Sn5C in P2/m
functional: r2SCAN meta-GGA
cell volume V: 2310 Å³
number of atoms in the cell: 72
volume per atom: 32.08 Å³

Fe3V5O12 in P1, No. 1
functional: r2SCAN+U
unit cell volume (20 atoms): 202.8 Å³
volume per atom: 10.14 Å³

α-Sr2VO4 in I4/mmm, No. 139
functional: DFT (PBEsol)
unit cell volume: 180.3 Å³
number of atoms in the cell: 14

cubic LuH2
functional: DFT (PBEsol)
unit cell volume (12 atoms): 121.9 Å³

La3AgAl3Ge2 in P-62m
functional: SevenNet-0 (machine-learned potential)
volume of the unit cell: 209.3 Å³
number of atoms in the cell: 9
volume per atom: 23.26 Å³

MoNi9As2 in P4/mmm, No. 123
functional: MACE-MPA-0 (machine-learned potential)
volume of the unit cell (Z = 1): 141.3 Å³
volume per atom: 11.77 Å³

CuNiZn2S8 in P-1, No. 2
functional: r2SCAN meta-GGA
unit-cell volume: 197.4 Å³
number of formula units Z: 1

Np3Sn5Si2 in Cmmm
functional: r2SCAN meta-GGA
unit cell volume: 489.0 Å³
number of formula units Z: 2

Cu4TiTe4 in Amm2, No. 38
functional: r2SCAN meta-GGA
cell volume (18 atoms): 429.3 Å³
volume per atom: 23.85 Å³

NaBrF6 in R-3m
functional: DFT (PBEsol)
remark: doubtful
volume of the unit cell (hexagonal axes, 24 atoms): 372.5 Å³

CaRhSn2 in P21/m
functional: DFT (PBEsol)
volume of the conventional unit cell (8 atoms): 173.5 Å³
volume per atom: 21.69 Å³

InGa2Al2Sb5 in R3m, No. 160
functional: DFT (PBE)
unit cell volume (hexagonal axes): 941.0 Å³
number of formula units Z: 3

ThGeO4 in I41/a
functional: r2SCAN+rVV10
unit cell volume: 304.1 Å³
number of atoms in the cell: 24
volume per atom: 12.67 Å³

Cs3VCl7 in P4/mbm, No. 127
functional: r2SCAN+U+rVV10
unit cell volume: 687.3 Å³
number of formula units Z: 2

Sn6C5Si5 in P3m1
functional: MACE-MPA-0 (machine-learned potential)
cell volume V: 298.6 Å³
number of formula units Z: 1

Dy2SbSe in R-3m, No. 166
functional: r2SCAN+rVV10
cell volume (hexagonal axes, 12 atoms): 314.2 Å³

In2GaAs3 in Cmc21, No. 36
functional: r2SCAN meta-GGA
conventional cell volume (Z = 4): 635.9 Å³

Sc6ZnTe2 in P-62m, No. 189
functional: DFT (PBEsol)
unit cell volume (9 atoms): 193.7 Å³

YNi2GeSb in Fmm2, No. 42
functional: PET-OMat-S (machine-learned potential)
volume of the conventional unit cell (20 atoms): 358.3 Å³

Ba2SiO4 in P21/m, No. 11
functional: HSE06 hybrid DFT
volume of the conventional unit cell (Z = 2): 253.8 Å³

Ba2AgAuIn in Pmmm, No. 47
functional: r2SCAN meta-GGA
volume of the conventional unit cell (10 atoms): 312.5 Å³

NaFeCl4 in P212121
functional: r2SCAN+U
cell volume V (24 atoms): 631.4 Å³

TaMoS4 in Cm, No. 8
functional: PBE+D3(BJ)
volume of the conventional unit cell (12 atoms): 213.4 Å³

Cs2SeI4 in I4/mmm
functional: SCAN+rVV10
volume of the conventional unit cell (14 atoms): 700.9 Å³

L12 TiPt3 in Pm-3m, No. 221
functional: DFT (PBE)
unit cell volume (4 atoms): 61.40 Å³

YAl2InN4 in Pmmm, No. 47
functional: PET-OMAD-S (machine-learned potential)
unit cell volume: 90.07 Å³
number of atoms in the cell: 8
volume per atom: 11.26 Å³

LiZrBi in P4/nmm, No. 129
functional: r2SCAN meta-GGA
cell volume V (Z = 2): 149.8 Å³
volume per atom: 24.96 Å³

Ag3V2F14 in C2/m, No. 12
functional: r2SCAN+U
unit-cell volume (Z = 2): 623.2 Å³

VSe in P63/mmc, No. 194
functional: DFT (PBE)
remark: not the ground state
unit cell volume (4 atoms): 71.36 Å³

Na2HgBr3Cl in Amm2, No. 38
functional: DFT (PBEsol)
unit cell volume: 398.5 Å³
number of atoms in the cell: 14
volume per atom: 28.47 Å³

zircon-type LuCrO4
functional: r2SCAN+U
unit cell volume (Z = 4): 302.6 Å³

Mn2IrPd in I4/mmm, No. 139
functional: r2SCAN meta-GGA
conventional cell volume: 226.9 Å³
number of atoms in the cell: 16